Computed values

Q: What does DFT (PBEsol) give for ThRhH6 (R-3m)?
A: The formation energy per atom is -0.44 eV atom⁻¹.

Task: estimate the r2SCAN+U result for SnV2TcO8 (C2/m).
Answer: formation energy per atom -2.15 eV atom⁻¹

Q: What does DFT (PBE) give for the (001) face of rock-salt indium(III) phosphide (Fm-3m) (d_slab = 13.8 Å)?
A: The workfunction is 4.62 eV.
Experimentally, InP (zincblende, F-43m) has a work function of 4.65 eV (5e+15 carriers per cm³, 300 K, n-type, photoemission).

Q: What does DFT (r2SCAN) give for TlCo2ScSe4 (P-3m1)?
A: The magnetization M is 0.00 μ_B/atom.

Task: estimate the hybrid DFT (HSE06) result for C4Cl6 (R-3).
Answer: calculated smallest direct gap 5.72 eV

Task: estimate the hybrid DFT (HSE06) result for Cs3NaAu4 (Pmmn).
Answer: calculated smallest direct gap 0.85 eV

Q: What does DFT (r2SCAN) give for tin(IV) sulfide (SnS2) (Fd-3m)?
A: The mass density is 4.27 g/cc, the energy relative to competing phases is -79 meV/atom and the energy of cohesion is 3.54 eV atom⁻¹.
Experimentally, SnS2 (P-3m1) has a cohesive energy of 3.49 eV per atom (heats of formation). Experimentally, SnS2 (α) has a density of 4.5 g/cm³.

Task: estimate the DFT (r2SCAN) result for CsCd2 (I4/mmm).
Answer: volume per atom 39.9 Å³/atom

Q: What does DFT (r2SCAN) give for beta-lanthanum pentaborate?
A: The static εr is 8.2.

Task: estimate the DFT (PBEsol) result for ordered Hf0.5Ti0.5C (P4/mmm).
Answer: volume per atom 11.2 Å³/atom

Q: What does r2SCAN+rVV10 give for RbRh2P2 (I4/mmm) (wavelength: 633, thickness: 10)?
A: The minimum ħω_p over polarizations is 1.10 eV, the reflectance at 633 nm is 31 %, the plasmonic quality factor −ε1/ε2 at 633 nm is 0.00, the lightness L* is 65, the CIE a* is 0.00 and the CIELAB yellow-blue coordinate b* is -10.

Task: estimate the DFT (r2SCAN) result for Ti2VAlC2 (P63/mmc).
Answer: volume per atom 12.1 Å³/atom